Calculated properties

At the r²SCAN+rVV10 level, Gd1 Ge1 K1 S4 (P2$_1$) shows a field gradient Vzz (K) of 0.87 ×10²¹ V/m², a field gradient's asymmetry (K) of 0.27, a quadrupole coupling size (K) of 1.27 MHz, a highest NQR line (K) of 0.641 MHz, a field gradient Vzz (Gd) of -7.85 ×10²¹ V/m² and a field gradient's asymmetry (Gd) of 0.65.

At the r²SCAN with HSE06 band edges level, a N vacancy defect in Al1 In2 N3 (Cmc2$_1$) (Wyckoff position 8b (0.15, 0.18, 0.6), chemical potentials fixed by the host's decomposition products) shows a formation energy with Fermi level at valence band top (charge +3) of -0.76 eV, a formation energy with Fermi level at valence band top (charge +2) of -0.42 eV, a formation energy with Fermi level at valence band top (charge +1) of 0.02 eV and a formation energy with Fermi level at valence band top (charge 0) of 2.06 eV.

At the PBEsol level, a neutral Ni vacancy defect in Co2 Ni1 Pd1 (P$\bar{6}$m2) (36 atoms/cell) shows a density of states within about 0.4 eV of the Fermi level of 1.156 states/eV per atom, a spin polarisation near the Fermi level of -67.44 % and a largest spin moment on one atom of 1.863 μB.

According to WC, ScGaAl2N4 (Pmm2) (+2% biaxial strain in the (001) plane) has a calculated band gap of 2.57 eV.

At the r2SCAN level, As in W at 550 K shows a free energy of segregation to grain boundaries of -1.904 eV, a segregation energy at the deepest site of -2.464 eV and a volume added per dissolved atom of -1.193 Å³.

According to r2SCAN, the (1 0 $\bar{1}$) face of Ca1 Se6 Y5 (C2/m) (terminated by Ca1 Se6 Y5 over Ca1 Se6 Y5) has a tensile surface stress averaged over directions of 1.9 N/m.

At the r²SCAN+U level, As2 Ca1 Co1 O7 (P2$_1$/c) shows a hole mass (along c) of 7.7 m_e and a hole mass (along b) of 21 m_e.

According to r2SCAN, SrPt6B2 (P6/mmm) has a permittivity at 633 nm (ε1) of -0.50 and a permittivity at 633 nm (ε2) of 15.

According to r2SCAN, Cu1 Ga1 Se4 Zn2 (R3m) has a mean Bader charge (Cu) of 0.42 e, a mean Bader charge (Zn) of 0.82 e, a mean Bader charge (Ga) of 0.95 e and a mean Bader charge (Se) of -0.75 e.

At the r²SCAN+rVV10 level, Cr (110)/TaN (001) (rock salt type) shows a contact angle of 85.9 degrees and a spacing of 2.26 Å.

At the r2SCAN level, thallium oxyfluoride (Pnma) shows an energy above hull of 0.0 meV/atom, a cohesive energy of 3.33 eV/atom, a density of 9.86 g/cm³ and a formation energy with spin-orbit coupling of -1.357 eV/atom. As measured, TlOF (cubic, I213) has a density of 9.9 g/cm³.

At the r2SCAN level, As1 S2 (P2$_1$) (remark: signs depend on the cell's orientation) shows a second-harmonic coefficient (d22) of 35.8 pm/V, a second-harmonic coefficient (d16) of 1.52 pm/V, a second-harmonic coefficient (d14) of 1.38 pm/V and a second-harmonic coefficient (d23) of -0.08 pm/V.

According to HSE06, delta′-niobium nitride (P6$_3$/mmc) (under uniaxial strain of -1.6% in the [0001] direction) has a lowest optical phonon at the zone centre (negative if imaginary) of 182.7 cm⁻¹.

At the r2SCAN level, CoRhTe6 (R-3) shows an electrons per atom (filled shells, Te 5p) of 4.1 and a band centre from the Fermi level (filled shells, Te 5p) of -3.40 eV.

At the r²SCAN+rVV10 level, As2 Cs1 Li1 Sn1 (C2/m) shows an electron density of states mass of 0.21 m_e, an effective density of conduction states at 300 K of 2.3e+18 per cm³, a distance to the next conduction band of 0.76 eV, a hole mass of 0.93 m_e, a hole density of states mass of 2.8 m_e and an effective density of valence states at 300 K of 1.2e+20 per cm³.

At the r2SCAN level, Sr6La6RhPd24Zn8 (Pm-3m) shows a formation energy of -0.74 eV per atom.

At the B1WC level, Mg2 Se1 Te1 (P3m1) shows a calculated band gap of 2.63 eV.

According to r2SCAN, BaPt2Al (R-3m) has a plasma frequency of 4.39 eV, a rms Fermi velocity of 6.94 ×10⁵ m/s, a resistivity times mean free path of 19.6 ×10⁻¹⁶ Ω m², a lowest plasma frequency of 2.82 eV, a highest plasma frequency of 4.99 eV and a resistivity times mean free path along best axis of 16.4 ×10⁻¹⁶ Ω m².

According to HSE06 with spin–orbit coupling, n-type carriers in As2 Ge2 Se5 (P$\bar{3}$m1) has a highest power factor over relaxation time (with a coefficient of at least 100 microvolt per K, 300 K) of 11 ×10¹⁰ W/(m K² s).

At the r²SCAN+rVV10 level, SrCaCuSe3 (Cmcm) shows a field gradient Vzz (Sr) of -2.87 ×10²¹ V/m², a field gradient's asymmetry (Sr) of 0.12, a quadrupole coupling size (Sr) of 21.2 MHz, a highest NQR line (Sr) of 3.52 MHz, a field gradient Vzz (Ca) of -0.43 ×10²¹ V/m² and a field gradient's asymmetry (Ca) of 0.59.

At the r²SCAN+rVV10 level, Ga1 Sb2 Zn1 (I$\bar{4}$2d) shows a wavelength (dip in reflectance) of 620 nm and a reflectance (dip in reflectance) of 12 %.

At the PET-OMAD-S (machine-learned potential) level, rhombohedral Sb (R-3m) shows a lowest optical phonon at the zone centre (negative if imaginary) of 90.51 cm⁻¹.

According to r²SCAN+rVV10, beta-TeI (C2/m) (at 600 K) has a median free path (heat carriers) of 3.3 nm, a median speed (heat carriers) of 1.2 km/s and a median lifetime (heat carriers) of 3.2 ps.

At the r²SCAN+rVV10 level, Br6 Cd1 Ce1 (C2/m) shows an energy above hull of 49 meV/atom, a cohesive energy of 3.26 eV/atom and a density of 4.70 g/cm³.